When D019 Ti3Ga (P63/mmc) is calculated with r2SCAN, the cell volume V (8 atoms) is 129.3 Å³ and the volume per atom is 16.16 Å³.

We ran PET-OMat-S (machine-learned potential) on AuCrSe2 (R3m) and found that its cell volume V (hexagonal axes, Z = 3) is 256.2 Å³.

We ran r2SCAN on Cd4ZnS4Te (I-4m2, tetragonal) and found that its cell volume V is 517.0 Å³ and its number of atoms in the cell is 20.

We ran PBEsol on BaSrPd2P2 (P-3m1) and found that its cell volume V is 134.7 Å³ and its number of formula units Z is 1.